Computed values

formula & space group & system & method & remark & lattice thermal conductivity within one 100 nm grain (a) [W/(m K)] & lattice thermal conductivity within one 100 nm grain (b) [W/(m K)] & lattice thermal conductivity within one 100 nm grain (c) [W/(m K)] \\
\hline
As1 Au1 Ca1 & #194 & T/K = 300 & r2SCAN & metallic, and in good metals electrons carry most of the heat; the lattice part leaves out scattering by electrons, so may be too high & 1.5 & 1.5 & 0.81 \\
Au2 Ca1 O16 S4 & #12 & T/K = 600 & r2SCAN & - & 0.70 & 2.2 & 0.80 \\
P2 Se6 Sr2 & #14 & T/K = 300 & r2SCAN+rVV10 & - & 0.93 & 0.90 & 1.2 \\
orthorhombic Dy2TiO5 & - & T/K = 600 & r2SCAN & - & 2.2 & 4.0 & 2.5 \\
Ga2SbP & P-4m2 & at 600 K & r2SCAN+rVV10 & - & 6.7 & 6.7 & 4.9 \\
ordered ZrSe0.5S1.5 & #31 & T/K = 300 & r2SCAN+rVV10 & - & 6.3 & 5.1 & 1.1 \\
Al1 Ca1 F1 O4 Sr2 & #69 & T/K = 300 & r2SCAN & - & 2.1 & 2.1 & 2.0 \\
As1 Ba1 Mn2 P1 & #107 & T/K = 300 & r2SCAN & - & 3.9 & 3.9 & 1.7 \\